Calculated properties

Zn$_9$Sc$_2$Y [R$\bar{3}$m]
functional: DFT (r2SCAN)
unit cell volume (hexagonal axes, 36 atoms): 595.4 Å³

AlRh$_2$Ca$_2$ [Immm]
functional: DFT (r2SCAN)
unit cell volume: 204.3 Å³
number of formula units Z: 2
volume per atom: 20.43 Å³

AlMn$_3$B$_4$ [Pmmm]
functional: DFT (PBEsol)
volume of the unit cell: 66.10 Å³
number of formula units Z: 1
volume per atom: 8.262 Å³

VTaSr$_2$O$_6$ [I4/m]
functional: r2SCAN+U
cell volume (Z = 2): 249.0 Å³

AlGaAsSb [Pmc2$_1$]
functional: WC
cell volume V: 206.3 Å³
number of formula units Z: 2
volume per atom: 25.78 Å³

tetragonal BiOCl
functional: r2SCAN+rVV10
unit cell volume (Z = 2): 111.4 Å³

AlTiCe$_2$O$_6$ [R$\bar{3}$]
functional: DFT (PBEsol)
unit cell volume (hexagonal axes): 336.4 Å³
number of formula units Z: 3
volume per atom: 11.21 Å³

Rh2NiInC [P4/mmm, no. 123]
functional: PET-OMat-S (machine-learned potential)
conventional cell volume: 65.92 Å³
number of formula units Z: 1

HZn2AsO5 [P-1]
functional: MACE-MPA-0 (machine-learned potential)
cell volume: 220.7 Å³
number of atoms in the cell: 18

Cd2ZnS3 [P63mc]
functional: r2SCAN+D4
conventional cell volume: 277.4 Å³
number of atoms in the cell: 12

Al$_3$InSb$_4$ [I$\bar{4}$2m]
functional: DFT (r2SCAN)
conventional cell volume: 493.2 Å³
number of formula units Z: 2
volume per atom: 30.83 Å³

SnSb2Te4 [R-3m]
functional: r2SCAN+rVV10
unit cell volume (hexagonal axes): 682.7 Å³
number of atoms in the cell: 21
volume per atom: 32.51 Å³